Computed values

YMg2Pd4In (R-3m) by DFT-r2SCAN → ω_p 5.57 eV, √⟨v_F²⟩ 7.53 ×10⁵ m/s, interconnect figure of merit ρλ 12.2 ×10⁻¹⁶ Ω m², lowest free-carrier plasma energy 5.06 eV, largest principal plasma frequency 5.81 eV, ρλ product along the best axis 11.5 ×10⁻¹⁶ Ω m²
BaNiSi (Pnma) by DFT-r2SCAN → ω_p 1.84 eV, √⟨v_F²⟩ 2.17 ×10⁵ m/s, interconnect figure of merit ρλ 35.8 ×10⁻¹⁶ Ω m², lowest free-carrier plasma energy 1.40 eV, largest principal plasma frequency 2.31 eV, ρλ product along the best axis 26.5 ×10⁻¹⁶ Ω m²
BaCd2 (Imma) by DFT-r2SCAN → ω_p 2.81 eV, √⟨v_F²⟩ 4.03 ×10⁵ m/s, interconnect figure of merit ρλ 30.9 ×10⁻¹⁶ Ω m², lowest free-carrier plasma energy 2.49 eV, largest principal plasma frequency 3.18 eV, ρλ product along the best axis 27.1 ×10⁻¹⁶ Ω m²
YScZn6 (P4/mmm) by DFT-r2SCAN → ω_p 5.56 eV, √⟨v_F²⟩ 8.36 ×10⁵ m/s, interconnect figure of merit ρλ 13.6 ×10⁻¹⁶ Ω m², lowest free-carrier plasma energy 5.54 eV, largest principal plasma frequency 5.58 eV, ρλ product along the best axis 13.3 ×10⁻¹⁶ Ω m²
In2SnBi (P4/mmm) by r²SCAN+rVV10 → ω_p 8.16 eV, √⟨v_F²⟩ 11.9 ×10⁵ m/s, interconnect figure of merit ρλ 9.39 ×10⁻¹⁶ Ω m², lowest free-carrier plasma energy 8.10 eV, largest principal plasma frequency 8.19 eV, ρλ product along the best axis 9.28 ×10⁻¹⁶ Ω m²
ScFe2B2 (I4/mmm) by DFT-r2SCAN → ω_p 4.41 eV, √⟨v_F²⟩ 4.70 ×10⁵ m/s, interconnect figure of merit ρλ 12.6 ×10⁻¹⁶ Ω m², lowest free-carrier plasma energy 4.37 eV, largest principal plasma frequency 4.48 eV, ρλ product along the best axis 12.2 ×10⁻¹⁶ Ω m²
MgPd2Zn10 (Fmmm) by DFT-r2SCAN → ω_p 5.92 eV, √⟨v_F²⟩ 8.74 ×10⁵ m/s, interconnect figure of merit ρλ 13.3 ×10⁻¹⁶ Ω m², lowest free-carrier plasma energy 5.76 eV, largest principal plasma frequency 6.08 eV, ρλ product along the best axis 12.7 ×10⁻¹⁶ Ω m²
La3IrPt2Zn3 (P-62m) by DFT-r2SCAN → ω_p 3.34 eV, √⟨v_F²⟩ 3.91 ×10⁵ m/s, interconnect figure of merit ρλ 18.6 ×10⁻¹⁶ Ω m², lowest free-carrier plasma energy 3.01 eV, largest principal plasma frequency 3.92 eV, ρλ product along the best axis 13.8 ×10⁻¹⁶ Ω m²
BaSr3Ca2 (Cmcm) by DFT-r2SCAN → ω_p 1.63 eV, √⟨v_F²⟩ 2.99 ×10⁵ m/s, interconnect figure of merit ρλ 59.1 ×10⁻¹⁶ Ω m², lowest free-carrier plasma energy 1.55 eV, largest principal plasma frequency 1.75 eV, ρλ product along the best axis 51.9 ×10⁻¹⁶ Ω m²
Sc4IrAg3 (R-3m) by DFT-r2SCAN → ω_p 4.16 eV, √⟨v_F²⟩ 4.18 ×10⁵ m/s, interconnect figure of merit ρλ 12.9 ×10⁻¹⁶ Ω m², lowest free-carrier plasma energy 3.82 eV, largest principal plasma frequency 4.32 eV, ρλ product along the best axis 12.0 ×10⁻¹⁶ Ω m²
Ag5Se2S (Imm2) by DFT-r2SCAN → ω_p 2.66 eV, √⟨v_F²⟩ 3.49 ×10⁵ m/s, interconnect figure of merit ρλ 25.6 ×10⁻¹⁶ Ω m², lowest free-carrier plasma energy 2.53 eV, largest principal plasma frequency 2.91 eV, ρλ product along the best axis 22.1 ×10⁻¹⁶ Ω m²
Y2GaSi3 (Imm2) by DFT-r2SCAN → ω_p 4.52 eV, √⟨v_F²⟩ 6.61 ×10⁵ m/s, interconnect figure of merit ρλ 17.6 ×10⁻¹⁶ Ω m², lowest free-carrier plasma energy 3.89 eV, largest principal plasma frequency 5.32 eV, ρλ product along the best axis 13.6 ×10⁻¹⁶ Ω m²
Ca2Rh3 (Cmce) by DFT-r2SCAN → ω_p 3.59 eV, √⟨v_F²⟩ 4.19 ×10⁵ m/s, interconnect figure of merit ρλ 17.6 ×10⁻¹⁶ Ω m², lowest free-carrier plasma energy 1.45 eV, largest principal plasma frequency 5.15 eV, ρλ product along the best axis 9.37 ×10⁻¹⁶ Ω m²
Sr2RhZn3Ga4 (P-4m2) by DFT-r2SCAN → ω_p 4.97 eV, √⟨v_F²⟩ 6.56 ×10⁵ m/s, interconnect figure of merit ρλ 14.6 ×10⁻¹⁶ Ω m², lowest free-carrier plasma energy 3.12 eV, largest principal plasma frequency 5.67 eV, ρλ product along the best axis 11.2 ×10⁻¹⁶ Ω m²
YCuGe2 (P2_1/m) by DFT-r2SCAN → ω_p 2.52 eV, √⟨v_F²⟩ 5.73 ×10⁵ m/s, interconnect figure of merit ρλ 48.0 ×10⁻¹⁶ Ω m², lowest free-carrier plasma energy 2.03 eV, largest principal plasma frequency 2.73 eV, ρλ product along the best axis 39.2 ×10⁻¹⁶ Ω m²
Eu2Cu6P5 (I4/mmm) by DFT-r2SCAN → ω_p 2.83 eV, √⟨v_F²⟩ 4.61 ×10⁵ m/s, interconnect figure of merit ρλ 30.2 ×10⁻¹⁶ Ω m², lowest free-carrier plasma energy 2.14 eV, largest principal plasma frequency 3.12 eV, ρλ product along the best axis 25.4 ×10⁻¹⁶ Ω m²